First-principles data

Pd2Hg3 in I4/mmm; r²SCAN+rVV10; volumetric mass density: 14.80 g cm⁻³; cohesive energy of the solid: 2.40 eV atom⁻¹; D(EF): 0.317 per eV per atom